[r²SCAN] Sc4GeN2S (P-6m2): resistivity times mean free path along worst axis = 353 ×10⁻¹⁶ Ω m²
[r2SCAN+U] NiGa2TeO6 (C2/c), at 300 K: cubic forces at classical thermal displacements percent of harmonic = 15, four phonon percent of heat carrying phonons scattering = 5, tunnelling percent of conductivity = 5